Calculated properties

At the LDA level, La2Ti2O7 (lanthanum dititanate) (C2/m) shows a volume of the conventional unit cell (22 atoms) of 347.1 Å³.
According to r²SCAN+rVV10, LiTl2ScCl6 (Fm-3m) has a unit cell volume of 977.2 Å³, a number of atoms in the cell of 40 and a volume per atom of 24.43 Å³.
According to r²SCAN+U, Ni2TiSiO6 (Pna21) has a volume of the conventional unit cell (40 atoms) of 407.6 Å³.
At the r²SCAN+rVV10 level, ordered SbSe0.5S0.5 (P3m1) shows a volume of the unit cell of 322.6 Å³ and a number of atoms in the cell of 12.
According to PBEsol, VN (vanadium mononitride) (Fm-3m) has a cell volume V (8 atoms) of 67.55 Å³.
At the r2SCAN level, Al3GaN4 (P-43m) shows a volume of the unit cell of 85.26 Å³ and a number of atoms in the cell of 8.
At the SevenNet-l3i5 (machine-learned potential) level, CrN (chromium mononitride) (I4/mmm) shows a conventional cell volume of 35.92 Å³ and a number of atoms in the cell of 4.
According to PET-OMat-S (machine-learned potential), FePdPt2 (P4/mmm) has a cell volume V of 59.20 Å³ and a number of atoms in the cell of 4.
According to PET-MAD-S 1.6 (machine-learned potential), WTaAs3 (C2/m) has a unit cell volume (20 atoms) of 366.0 Å³ and a volume per atom of 18.30 Å³.
At the PBEsol level, GaAs (gallium(III) arsenide) (P4/mmm) shows a volume of the conventional unit cell of 38.34 Å³ and a number of formula units Z of 1.
According to r²SCAN+rVV10, Ba2MgP2 (Cmc2_1) has a volume of the conventional unit cell of 604.2 Å³ and a number of formula units Z of 4.
According to r2SCAN, Mn4PSb3 (Pm) (remark: doubtful: it relaxed to a cell whose proportions differ from the given one's by over 8%) has a unit-cell volume of 160.5 Å³ and a number of formula units Z of 1.
According to r²SCAN+rVV10, La4Cu2O (C2/m) has a conventional cell volume (14 atoms) of 338.2 Å³.
At the TM level, Ti3N (P6_322) shows a unit-cell volume (Z = 2) of 110.0 Å³.
According to PBE, GeBiSbTe4 (I-4m2) has a unit cell volume (14 atoms) of 466.6 Å³.
At the SevenNet-0 (machine-learned potential) level, CrFeZnTl (P4mm) (remark: not the ground state) shows a unit cell volume (4 atoms) of 60.66 Å³.